Calculations on Rh3Al (Pm-3m) with DFT (r2SCAN) yield a total magnetic moment per formula unit of 0.00 μB.

With DFT (PBEsol), we obtain for CaFe2OS2 (Pmmn) (remark: other calculations of this phase find no net moment) a net moment of 6.63 μB/formula unit.

With DFT (PBE), we obtain for kappa-CoHf9W4 a magnetic moment of 0.00 μB/formula unit.

With DFT (r2SCAN), we obtain for CsHg4Na (P6/mmm) a total magnetic moment of 0.00 μB/formula unit.

Calculations on InPt2Sr2 (Immm) with DFT (PBE) yield a total spin moment of 0.00 μB/formula unit.

Calculations on Mg6O5(O2) (P-3m1) with DFT (r2SCAN) yield a total magnetic moment of 0.00 μB per formula unit.

With DFT (PBE), we obtain for La3Pt2Sn3 (Cmcm) a net magnetic moment of 0.00 μB per formula unit.

Calculations on Hf2SSi3 (Cmcm) with DFT (r2SCAN) yield a total magnetic moment of 0.00 μB per formula unit.